Q: What does PET-OMat-S (machine-learned potential) give for L10 PtNi (space group P4/mmm)?
A: The lowest optical phonon at the zone centre (negative if imaginary) is 172.7 cm⁻¹.

Task: estimate the PET-OMat-S (machine-learned potential) result for tetragonal Pb2HfSiO8 (space group I-4m2).
Answer: lowest optical phonon at the zone centre (negative if imaginary) 22.94 cm⁻¹

Q: What does DFT-PBEsol give for BaCrF6 (space group R-3m) (+0.5% biaxial strain in the (0001) plane)?
A: The lowest optical phonon at the zone centre (negative if imaginary) is 25.18 cm⁻¹.

Q: What does DFT-PBEsol give for monoclinic PbSnAu2Ag2O4 (space group C2)?
A: The lowest optical phonon at the zone centre (negative if imaginary) is 25.99 cm⁻¹.

Q: What does DFT (r2SCAN) give for monoclinic PdTlRbF3Br (space group Pm)?
A: The lowest optical phonon at the zone centre (negative if imaginary) is 24.49 cm⁻¹, the mean electronic relative permittivity is 3.199 and the long-wavelength refractive index (mean over directions) is 1.789.

Q: What does DFT-PBEsol give for tetragonal Ru3Ti2Y (space group P4/mmm)?
A: The lowest optical phonon at the zone centre (negative if imaginary) is 88.92 cm⁻¹.

Q: What does SevenNet-l3i5 (machine-learned potential) give for hexagonal MgBaOS (space group P6_3mc)?
A: The lowest optical phonon at the zone centre (negative if imaginary) is 49.06 cm⁻¹.

Task: estimate the PET-OMat-S (machine-learned potential) result for rhombohedral SiSn (space group R-3m).
Answer: lowest optical phonon at the zone centre (negative if imaginary) -29.80 cm⁻¹

Task: estimate the DFT-PBEsol result for TaNb2RuN4 (space group Pmm2).
Answer: lowest optical phonon at the zone centre (negative if imaginary) -226.7 cm⁻¹

Task: estimate the DFT-PBEsol result for InGa3P3Sb (space group P3m1).
Answer: lowest optical phonon at the zone centre (negative if imaginary) 42.34 cm⁻¹

Task: estimate the DFT (r2SCAN) result for orthorhombic Cd4BeSeTe4 (space group Imm2).
Answer: lowest optical phonon at the zone centre (negative if imaginary) 25.52 cm⁻¹

Task: estimate the SevenNet-l3i5 (machine-learned potential) result for La4AuAg2Ga (space group R-3m).
Answer: lowest optical phonon at the zone centre (negative if imaginary) 14.48 cm⁻¹

Task: estimate the BEEF-vdW result for 2H graphite (carbon) (+1.2% shear strain between [11-20] and [0001]) (remark: doubtful: it relaxed to a cell whose proportions differ from the given one's by over 8%).
Answer: lowest optical phonon at the zone centre (negative if imaginary) 26.98 cm⁻¹

Task: estimate the DFT-PBEsol result for orthorhombic W3Ta (space group Immm) (+2% biaxial strain in the (001) plane, other dimensions held).
Answer: lowest optical phonon at the zone centre (negative if imaginary) 146.8 cm⁻¹

Task: estimate the DFT (LDA) result for In3AlSbP3 (space group Pmm2).
Answer: lowest optical phonon at the zone centre (negative if imaginary) 60.44 cm⁻¹

Task: estimate the hybrid DFT (HSE06) result for Ti3S (space group Cmcm).
Answer: lowest optical phonon at the zone centre (negative if imaginary) 153.6 cm⁻¹

Task: estimate the DFT (r2SCAN) result for tetragonal Fe3GeAl2 (space group P4/mmm) (remark: doubtful: it relaxed to a cell whose proportions differ from the given one's by over 8%).
Answer: lowest optical phonon at the zone centre (negative if imaginary) 93.55 cm⁻¹

Task: estimate the PET-OMAD-S (machine-learned potential) result for trigonal Al2GaNP2 (space group P3m1).
Answer: lowest optical phonon at the zone centre (negative if imaginary) 78.73 cm⁻¹

Q: What does DFT-PBEsol give for LaRu2GeP (space group I4mm)?
A: The lowest optical phonon at the zone centre (negative if imaginary) is 116.1 cm⁻¹.

Task: estimate the MACE-MPA-0 (machine-learned potential) result for monoclinic Fe2CrTe4 (space group C2/m).
Answer: lowest optical phonon at the zone centre (negative if imaginary) 59.36 cm⁻¹

Task: estimate the DFT (r2SCAN) result for wolframite-type NiMoO4 (space group P2/c) (-1% biaxial strain in the (010) plane) (remark: not the ground state).
Answer: lowest optical phonon at the zone centre (negative if imaginary) 111.3 cm⁻¹

Task: estimate the DFT-PBEsol result for trigonal Al5GaPAs5 (space group P3m1).
Answer: lowest optical phonon at the zone centre (negative if imaginary) 41.48 cm⁻¹

Q: What does PET-MAD-S 1.6 (machine-learned potential) give for rhombohedral Al4CuRh (space group R-3m)?
A: The lowest optical phonon at the zone centre (negative if imaginary) is 111.5 cm⁻¹.

Q: What does DFT-PBEsol give for L12 CrNi3 (space group Pm-3m) (+1% uniaxial strain along [001])?
A: The lowest optical phonon at the zone centre (negative if imaginary) is 214.4 cm⁻¹.